Computed values

[r2SCAN] ScHfPt4Al2 (space group P-6m2): absorption of a small sphere in water (400 to 700 nm) = 14 μm²/μm³, absorption of a small sphere in water (700 to 1350 nm) = 7.2 μm²/μm³